First-principles data

MACE-MPA-0 (machine-learned potential) run on AuZrP2 in P4/nmm finished: unit-cell volume = 135.5 Å³, number of formula units Z = 2
PBE run on tetragonal molybdenum phosphide in I4₁md finished: unit cell volume (8 atoms) = 116.6 Å³
r2SCAN+rVV10 run on face-centered cubic rhodium finished: unit cell volume (4 atoms) = 54.64 Å³
r2SCAN run on orthorhombic calcium metaborate in Pccn finished: unit cell volume = 509.6 Å³, number of formula units Z = 8